With r²SCAN, we obtain for ZrNb7 in R-3m, no. 166 a density of 8.29 g/cm³, an energy above competing phases of 46 meV/atom, a cohesive energy of 6.29 eV/atom and a states at Fermi level of 1.56 per eV per atom.
Calculations on Cs2GeO2Se in Pbcm, no. 57 with r2SCAN+rVV10 yield a density of 4.60 g/cm³, an energy above competing phases of 119 meV/atom and a cohesive energy of 3.91 eV/atom.
Calculations on magnesium tetraboride in Pnma, no. 62 with GGA-PBEsol yield a density of 2.54 g/cm³ and an energy above competing phases of -2 meV/atom. Measurements on it find a density of 2.495 g/cm³ (pycnometry).
With r²SCAN, we obtain for CaDyTiNbO4N2 in Pc, no. 7 a density of 6.11 g/cm³ and an energy above competing phases of 44 meV/atom.